Computed values

When trigonal ScNiAsH in P3m1 is calculated with GGA-PBE, the magnetic moment is 0.00 μB/formula unit.
When tetragonal VMoO5 in P4/n is calculated with BEEF-vdW (remark: doubtful: it relaxed to a cell whose proportions differ from the given one's by over 8%; other calculations of this phase find no net moment), the total magnetic moment per formula unit is 1.00 μB.
We ran r2SCAN+U+rVV10 on orthorhombic MoB2O6 in Pmn2_1 and found that its net moment per formula unit is 0.00 μB.
When monoclinic Nb2Cr2C3 in C2/m is calculated with GGA-PBEsol, the magnetic moment is 0.00 μB per formula unit.
When monoclinic Ga2Te2Se in Cc is calculated with r2SCAN+rVV10, the magnetic moment is 0.00 μB/formula unit.
We ran r2SCAN+U+rVV10 on triclinic BiCuNi2O6 in P1 and found that its total magnetic moment per formula unit is 3.0 μB.
We ran r2SCAN+D4 on C9N3Cl3 in C2 and found that its total magnetic moment is 0.00 μB per formula unit.
When tetragonal Ta3Co in I4/mcm is calculated with GGA-PBE, the total spin moment per formula unit is 0.00 μB.